PBEsol gives Nb3VSi2Sn2 (P-6m2) (remark: doubtful) a density of states within about 0.4 eV of the Fermi energy of 0.457 states/eV per atom.